Calculated properties

Task: estimate the PBE result for rhombohedral MgZn₂W₃O₁₂ [R3m].
Answer: V/N 26.6 Å³ per atom

Q: What does PBEsol give for IrNi5Cu2Al8 [Cmmm] (+1% biaxial strain in the (001) plane)?
A: The a is 5.886 angstrom, the b lattice parameter is 8.295 angstrom, the unit-cell parameter c is 8.140 angstrom, the calculated density is 6.925 g/cm^3, the average nearest-neighbor distance is 2.496 angstrom and the shortest Cu–neighbor distance in the first coordination shell is 2.511 angstrom.

Task: estimate the r2SCAN result for monoclinic PdBi [C2/m].
Answer: magnetic moment per atom 0.00 μB/atom

Q: What does r2SCAN give for tetragonal ScSbTe [P4/nmm]?
A: The magnetic moment per atom is 0.00 μB/atom.